DFT (r2SCAN) predicts that monoclinic Hf5ZrN5 [C2/m, #12] has an interband contribution to ε2 at 0.5 eV of 84, an interband contribution to ε2 at 0.75 eV of 61, an interband contribution to ε2 at 1 eV of 40, an interband contribution to ε2 at 1.25 eV of 30, an interband contribution to ε2 at 1.5 eV of 26 and an interband contribution to ε2 at 2 eV of 17.
DFT (r2SCAN) gives hexagonal LaAgSi [P63/mmc, #194] an interband contribution to ε2 at 3 eV of 11 and an interband contribution to ε2 at 5 eV of 7.7.
DFT (r2SCAN) predicts that tetragonal ScCu12 [I4/mmm, #139] has an interband contribution to ε2 at 0.5 eV of 155, an interband contribution to ε2 at 0.75 eV of 63, an interband contribution to ε2 at 1 eV of 34, an interband contribution to ε2 at 1.25 eV of 19, an interband contribution to ε2 at 1.5 eV of 13 and an interband contribution to ε2 at 2 eV of 13.
r²SCAN+rVV10 gives trigonal Pd2IrTe6 [P-31m, #162] an interband contribution to ε2 at 0.5 eV of 66, an interband contribution to ε2 at 0.75 eV of 49, an interband contribution to ε2 at 1 eV of 39, an interband contribution to ε2 at 1.25 eV of 33, an interband contribution to ε2 at 1.5 eV of 25 and an interband contribution to ε2 at 2 eV of 21.
DFT (r2SCAN) predicts that tetragonal AgCu2SiSe4 [I-42m, #121] has an interband contribution to ε2 at 3 eV of 2.7 and an interband contribution to ε2 at 5 eV of 7.9.
DFT (r2SCAN) gives orthorhombic Ba6Ag5Au [Cmmm, #65] an interband contribution to ε2 at 3 eV of 8.2 and an interband contribution to ε2 at 5 eV of 4.4.
DFT (r2SCAN) gives trigonal Ti6NbMo2 [P-3m1, #164] an interband contribution to ε2 at 3 eV of 17 and an interband contribution to ε2 at 5 eV of 13.
DFT (r2SCAN) predicts that tetragonal Ni2Si [P4/nmm, #129] has an interband contribution to ε2 at 0.5 eV of 54, an interband contribution to ε2 at 0.75 eV of 45, an interband contribution to ε2 at 1 eV of 37, an interband contribution to ε2 at 1.25 eV of 41, an interband contribution to ε2 at 1.5 eV of 29 and an interband contribution to ε2 at 2 eV of 19.
DFT (r2SCAN) predicts that monoclinic Sr2Rh3Sb2 [C2/m, #12] has an interband contribution to ε2 at 3 eV of 9.3 and an interband contribution to ε2 at 5 eV of 5.2.
DFT (r2SCAN) predicts that orthorhombic Mg2Pt2Al [Immm, #71] has an interband contribution to ε2 at 3 eV of 10 and an interband contribution to ε2 at 5 eV of 6.3.
DFT (r2SCAN) predicts that tetragonal CaScAu4 [P4/mmm, #123] has an interband contribution to ε2 at 0.5 eV of 16, an interband contribution to ε2 at 0.75 eV of 17, an interband contribution to ε2 at 1 eV of 16, an interband contribution to ε2 at 1.25 eV of 17, an interband contribution to ε2 at 1.5 eV of 21 and an interband contribution to ε2 at 2 eV of 14.
DFT (r2SCAN) predicts that Dy2ReB6 [Pbam] has an interband contribution to ε2 at 3 eV of 14 and an interband contribution to ε2 at 5 eV of 10.
DFT (r2SCAN) predicts that orthorhombic Ca3AgGe3 [Cmcm, #63] has an interband contribution to ε2 at 3 eV of 13 and an interband contribution to ε2 at 5 eV of 5.8.
DFT (r2SCAN) gives tetragonal YbIrGe3 [I4mm, #107] an interband contribution to ε2 at 3 eV of 15 and an interband contribution to ε2 at 5 eV of 9.4.
r²SCAN+rVV10 predicts that orthorhombic HfTe5 [Cmcm, #63] has an interband contribution to ε2 at 3 eV of 7.6 and an interband contribution to ε2 at 5 eV of 9.3.
DFT (r2SCAN) gives tetragonal Nb4CoGe [P4/mcc, #124] an interband contribution to ε2 at 0.5 eV of 70, an interband contribution to ε2 at 0.75 eV of 53, an interband contribution to ε2 at 1 eV of 50, an interband contribution to ε2 at 1.25 eV of 38, an interband contribution to ε2 at 1.5 eV of 34 and an interband contribution to ε2 at 2 eV of 31.